Simulation summary

| Crystal | Space group | Theory | Unsigned quadrupole coupling constant (QCC) of Ru [MHz] | Highest pure quadrupole resonance frequency of ruthenium [MHz] | Electric field gradient V_zz at Si [×10²¹ V/m²] | Quadrupole asymmetry parameter for silicon | Electric field gradient V_zz at P [×10²¹ V/m²] | Quadrupole asymmetry parameter for phosphorus |
|---|---|---|---|---|---|---|---|---|
| Ru2GdSiP | I4mm | DFT-r2SCAN | 29.4 | 8.46 | 2.99 | 0.00 | 2.56 | 0.00 |